Simulation summary

formula, space group, method, result
LiSrTmCl6, P-31c, r2SCAN+rVV10, cell volume 470.9 Å³; number of atoms in the cell 18
ordered Sn0.25Si0.5Ge0.25, R3m, GFN1-xTB (tight binding), "cell volume (hexagonal axes, 12 atoms) 301.0 Å³; volume per atom 25.08 Å³"
GeMo2N4, R3m, r2SCAN, cell volume (hexagonal axes) 452.3 Å³; number of atoms in the cell 42; volume per atom 10.77 Å³
GaAlN2, P3m1, PBEsol, cell volume 87.40 Å³; number of formula units Z 2